Computed values

formula; space group; theory; result
hexagonal LiCo6P4; P-6m2, no. 187; PBE; "cell volume V 123.0 Å³; number of atoms in the cell 11"
monoclinic Co2NiSi3P6; C2, no. 5; LDA; "volume of the unit cell 386.7 Å³; number of formula units Z 2; volume per atom 16.11 Å³"